1. triclinic Cs₂H₂SiP₄O₁₄ [P1̄]: r2SCAN energy above hull (E_hull) 0.0 meV per atom, cohesion energy 5.10 eV/atom, density ρ 3.18 g/cm3